Simulation summary

Ba2MnPoO6 (space group Fm-3m, cubic) by r2SCAN meta-GGA -> average on-site plus induced spin moment μ_s per Mn 3.03 Bohr magnetons
Rb2TcO4 (space group Pnma, orthorhombic) by r2SCAN meta-GGA -> average on-site plus induced spin moment μ_s per Tc 1 Bohr magnetons
LuNi2O4 (space group Fd-3m, cubic) by r2SCAN meta-GGA -> average on-site plus induced spin moment μ_s per Ni 1.49 Bohr magnetons
EuRh3C (space group Pm-3m) by r²SCAN+U -> average on-site plus induced spin moment μ_s per Eu 42.74 Bohr magnetons